DFT results

- orthorhombic Ni(O₂)F [C222₁]: r2SCAN+U phonon entropy Sph(50 K) 4.4 J/(mol K), phonon entropy Sph(100 K) 18.8 J/(mol K), phonon entropy Sph(200 K) 50.8 J/(mol K), phonon entropy Sph(298 K) 78.4 J/(mol K), phonon entropy Sph(600 K) 137.6 J/(mol K), phonon entropy Sph(1000 K) 186.0 J/(mol K)
- orthorhombic Fe₂NiSn₃ [Cmmm]: PBEsol+DMFT electronic specific-heat coefficient γ 101.46 mJ/(mol K²)
- monoclinic MgCoZn₁₂ [C2/m]: r2SCAN meta-GGA E_hull 35 meV/atom, E_coh 1.76 eV per atom, electronic DOS g(EF) 0.24 per eV per atom, unenhanced Sommerfeld coefficient γ 8.0 mJ/(mol K²), density 7.23 g/cm^3
- Sr2ZnSbO6 [P21/c]: r2SCAN meta-GGA E_hull 66 meV/atom, E_coh 4.63 eV per atom, electronic DOS g(EF) 0.53 per eV per atom, unenhanced Sommerfeld coefficient γ 12.6 mJ/(mol K²), density 5.99 g/cm^3, ΔHf (incl. SOC) -2.165 eV per atom